Computed values

With r²SCAN+SOC, we obtain for conduction electrons in Bi2Ge2Se5 [P-3m1, No. 164] (remark: The undoped crystal's own electrons and holes change the coefficient by 10 μV/K or more up to 10¹⁹ per cm³ at 600 K and up to 10²⁰ at 900 K, and the second set's often at heavier doping and lower temperature too. Those values, of which some even have their sign reversed, hang on the gap, and on giving electrons and holes the same relaxation time. r2SCAN usually makes a gap too narrow. HSE06 gives these bands a gap of 0.39 eV) a 300 K Seebeck coefficient when doped to 1e+18 carriers per cubic centimeter of -302 μV/K, a 300 K Seebeck coefficient when doped to 1e+19 carriers per cubic centimeter of -146 μV/K and a 300 K Seebeck coefficient when doped to 1e+20 carriers per cubic centimeter of -72 μV/K. Calculations on Li at the Cd position in CdTe [P6_422, No. 181] (in the growth limit that most favours this defect) with r²SCAN+rVV10 with HSE06 band edges yield a defect formation energy at mid-gap of 0.26 eV. Calculations on SnMo5V6 [Immm, No. 71] with r²SCAN yield a CIELAB lightness L* of 81, an a* coordinate in CIELAB color space of 2, a b* of 0.00 and a CIELAB chroma C* of 2. With r²SCAN, we obtain for CdAg2O4 [I4_1/amd, No. 141] (300 K) a lattice thermal conductivity along the a axis within a single 100 nm grain of 13 W m-1 K-1, a lattice thermal conductivity along the b axis within a single 100 nm grain of 13 W m-1 K-1 and a c-axis lattice thermal conductivity of a single 100 nm grain of 1.3 W m-1 K-1.